First-principles data

Formula & Space group & Theory & Result \\
\hline
AlIn$_2$P$_2$As & I$\bar{4}$m2, no. 119 & PBEsol & cell volume 293.2 Å³; number of atoms in the cell 12 \\
K3Rb3Bi2 & P-6m2 & PBEsol & conventional cell volume (8 atoms) 377.9 Å³; volume per atom 47.23 Å³ \\
Hf$_4$CO & Cmmm, no. 65 & r²SCAN & unit cell volume (12 atoms) 189.3 Å³ \\
double perovskite barium zinc tungstate & - & PET-OMAD-S (machine-learned potential) & conventional cell volume 530.9 Å³; number of atoms in the cell 40 \\
β-tin germanium & - & LDA & conventional cell volume (4 atoms) 72.78 Å³ \\
Cs$_2$PbGeI$_6$ & Fm$\bar{3}$m, no. 225 & PET-OMat-S+D3(BJ) (machine-learned potential) & conventional cell volume (40 atoms) 1817 Å³ \\
CuVAl & I4mm, no. 107 & MACE-MPA-0 (machine-learned potential) & unit cell volume (Z = 2) 77.91 Å³; volume per atom 12.99 Å³ \\
LuTiNO2 & Imma & PBEsol & unit cell volume 221.2 Å³; number of formula units Z 4 \\